{"compound": "Pt₂Sc₂GdMg", "space_group": "C2/m", "method": "MACE-MPA-0 (machine-learned potential)", "unit cell volume (12 atoms) [Å³]": 251.9}
{"compound": "HfCaTe₃", "space_group": "Pnma", "method": "PET-MAD-S 1.6 (machine-learned potential)", "unit cell volume (Z = 4) [Å³]": 620.3}